- monoclinic C12H2AgCl2N4 [#13]: r2SCAN+rVV10 theoretical band gap 0.00 eV
- hexagonal U2Mn3Si [#194]: PBEsol+SOC (remark: doubtful) density of states within about 0.4 eV of the Fermi energy 1.620 states/eV per atom, maximum atom-resolved spin moment 1.170 Bohr magnetons, largest absolute orbital contribution to an atom's magnetic moment 0.231 Bohr magnetons
- orthorhombic LaYO3(001) covered by fcc Al(110), fit 3: r2SCAN+rVV10 (remark: this method failed a lab check: work of separation) ideal work of separation 1.54 J/m²
- orthorhombic BaMg2O3 [#71]: DFT (r2SCAN) ω_LO,max 629 cm-1
- K2NpPuSe4 [P2/m]: r2SCAN+rVV10 E_hull 0.0 meV atom⁻¹, cohesive energy E_c 4.49 eV/atom, density ρ 6.03 g/cm³, formation enthalpy with spin-orbit coupling -1.792 eV/atom
- Si0.7Ti0.3O2 in contact with 4H-SiC: r2SCAN with hybrid band edges (remark: a learned potential made the glass) valence-edge offset (hole barrier) 2.996 eV
- triclinic C19H20INO3 [#1]: r2SCAN+rVV10 24 component of the elastic stiffness tensor in Voigt notation -0.5 GPa, 25 component of the elastic stiffness tensor in Voigt notation 3.1 GPa, 26 component of the elastic stiffness tensor in Voigt notation 4.1 GPa, 34 component of the elastic stiffness tensor in Voigt notation 3.4 GPa, 35 component of the elastic stiffness tensor in Voigt notation -3.4 GPa, 36 component of the elastic stiffness tensor in Voigt notation -1.7 GPa
- trigonal BaSn2Te3 [#164]: revTPSS theoretical band gap 0.79 eV
- tetragonal Ba3FeMo2O9 [#123]: DFT (r2SCAN) modulus of rigidity 95 GPa, Young's modulus (Y) 239 GPa
- (201)-oriented monoclinic Ta2Mo2C3 surface [#12], terminated by Mo over C: DFT (r2SCAN) Δz of surface Mo (positive away from the slab center) -0.21 Å
- amorphous O60Sr20Ti20, point defect Al_Ti: hybrid DFT (HSE06) (remark: this method failed its lab check; a learned potential made the glass) std. dev. of the 0/-1 charge transition level (above VBM, over sites) 0.27 eV
- orthorhombic BaCd2 [#74]: DFT (r2SCAN) width of the energy range where the principal components of Re ε differ in sign 0.00 eV, average interband contribution to Im(ε) in the 800–2500 nm range 35